First-principles data

Within AMSET without the carriers' screening of phonons (r²SCAN's bands fitted to HSE06's, with spin-orbit coupling), monoclinic Cl$_{5}$CuTe in C2, #5 (temperature: 300, bands: hse06, carriers: electrons, doping: 19) is found to have a Seebeck coefficient with 10¹⁹ electrons per cm³ at 300 K by AMSET of -407 μV/K, a peak power factor with electrons at 300 K by AMSET of 8.0 μW/(cm K²), a peak power factor with electrons at 300 K by AMSET along the best axis of 23.5 μW/(cm K²), a ratio of the best axis's peak power factor with electrons at 300 K by AMSET to the worst axis's at that doping of 1000 and a peak figure of merit with electrons at 300 K for an assumed lattice of 0.21.
Zn4GeO6 in I-42d (temperature: 300, bands: hse06, carriers: electrons, doping: 19) was studied in AMSET (r²SCAN's bands fitted to HSE06's, without spin-orbit coupling), where its Seebeck coefficient with 10¹⁹ electrons per cm³ at 300 K by AMSET equals -143 μV/K, its peak power factor with electrons at 300 K by AMSET equals 3.6 μW/(cm K²), its peak power factor with electrons at 300 K by AMSET along the best axis equals 3.7 μW/(cm K²), its ratio of the best axis's peak power factor with electrons at 300 K by AMSET to the worst axis's at that doping equals 1.0 and its peak figure of merit with electrons at 300 K for an assumed lattice equals 0.09.